DFT results

Sr2CaPb3O9 (strontium calcium lead oxide) [Cmmm, #65] was studied in SevenNet-0 (machine-learned potential), where its cell volume (Z = 2) equals 471.3 Å³.
GaSe [P-6m2] was studied in PET-OMAD-S+D3(BJ) (machine-learned potential), where its cell volume (8 atoms) equals 182.9 Å³.
rock-salt AgF [Fm-3m] was studied in PET-MAD-S 1.6 (machine-learned potential), where its cell volume equals 119.4 Å³ and its number of formula units Z equals 4.
B2NAs [P-6m2] was studied in rVV10, where its cell volume (Z = 1) equals 55.83 Å³.
VB2 [R-3m] was studied in DFT (PBEsol), where its cell volume (hexagonal axes, Z = 6) equals 148.1 Å³.
AlGaN2 (aluminum gallium nitride) [Pmn21, #31] was studied in r2SCAN meta-GGA, where its cell volume equals 87.24 Å³ and its number of formula units Z equals 2.
Within DFT (PBEsol), RuPd [R-3m] is found to have a cell volume (hexagonal axes, Z = 3) of 83.35 Å³.
La2NiAgGe4 [Amm2] was studied in DFT (PBEsol), where its cell volume equals 322.3 Å³ and its number of formula units Z equals 2.